Tl$_4$YCl$_7$ (space group C2/m) by r2SCAN+rVV10 → mean Bader charge (Tl) 0.74 e, mean Bader charge (Y) 2.17 e, mean Bader charge (Cl) -0.73 e
Sc$_2$RhPtAl$_4$ (space group Amm2) by DFT-r2SCAN → reflectance (450 nm) 47 %, reflectance (550 nm) 51 %, reflectance (633 nm) 55 %, reflectance (650 nm) 56 %
Li$_2$GeSe$_2$Te (space group Imm2), (001)-plane biaxial strain: +1.5% by DFT-r2SCAN (remark: without LO-TO splitting) → top optical phonon 353 cm-1
Nb$_3$Mo$_3$Al$_2$ (space group R32) by phonons alone in r2SCAN, at 300 K → mean free path of electrons at 300 K in r2SCAN, with any correction for spin-orbit coupling 1.4 nm, phonon-limited resistivity at 300 K in r2SCAN, with any correction for spin-orbit coupling 118.18 μΩ cm
CuGaGeTe$_4$ (space group I$\bar{4}$) by r2SCAN+rVV10 → shear modulus 24.1 GPa, Young's modulus 60.1 GPa, Poisson ratio 0.25, density 5.87 g/cm³, hydrostatic bulk modulus 39.6 GPa, universal anisotropy index 0.63
Zn$_4$In$_2$As$_3$I$_5$ (space group Cmm2) by r2SCAN+rVV10 → volume 31.1 Å³/atom
ordered AgSn$_{0.5}$Ge$_{0.5}$Br$_3$ (space group R3), -1.5% [0001] uniaxial strain by r2SCAN+SOC → energy relative to the unstrained cell 0.225 meV/atom, uniaxial stress, positive in tension -0.145 GPa
C$_6$H$_{12}$MgO$_{14}$P$_2$ (space group P$\bar{1}$), electron transport by r2SCAN + spin-orbit coupling → Seebeck coefficient at 600 K (doping 1e+18 per cm³) -722 μV/K, Seebeck coefficient at 600 K (doping 1e+19 per cm³) -523 μV/K, Seebeck coefficient at 600 K (doping 1e+20 per cm³) -324 μV/K, Seebeck coefficient at 600 K (doping 1e+21 per cm³) -120 μV/K